Computed values

Q: What does r2SCAN give for Zn₃Ga in #221?
A: The reflectance (450 nm) is 87 %, the reflectance (550 nm) is 79 %, the reflectance (633 nm) is 84 % and the reflectance (650 nm) is 86 %.

Q: What does r2SCAN give for Hf₄BiSbAs₂ in #187?
A: The reflectance (450 nm) is 47 %, the reflectance (550 nm) is 43 %, the reflectance (633 nm) is 44 % and the reflectance (650 nm) is 44 %.

Q: What does r2SCAN give for SrCaAuZn in #38?
A: The reflectance (450 nm) is 50 %, the reflectance (550 nm) is 61 %, the reflectance (633 nm) is 70 % and the reflectance (650 nm) is 71 %.

Q: What does r2SCAN give for Ti3Cu4 in I4/mmm?
A: The reflectance (450 nm) is 48 %, the reflectance (550 nm) is 58 %, the reflectance (633 nm) is 56 % and the reflectance (650 nm) is 56 %.

Task: estimate the r2SCAN result for Sc₆Ru₅Al in #71.
Answer: reflectance (450 nm) 41 %, reflectance (550 nm) 44 %, reflectance (633 nm) 46 % and reflectance (650 nm) 46 %

Task: estimate the r2SCAN result for YZrAg₆ in #25.
Answer: reflectance (450 nm) 46 %, reflectance (550 nm) 51 %, reflectance (633 nm) 56 % and reflectance (650 nm) 56 %

Task: estimate the r2SCAN result for LaMgAl in #186.
Answer: reflectance (450 nm) 58 %, reflectance (550 nm) 60 %, reflectance (633 nm) 51 % and reflectance (650 nm) 51 %

Task: estimate the r2SCAN result for Y3Rh2IrZn3 in P-62m.
Answer: reflectance (450 nm) 56 %, reflectance (550 nm) 56 %, reflectance (633 nm) 56 % and reflectance (650 nm) 57 %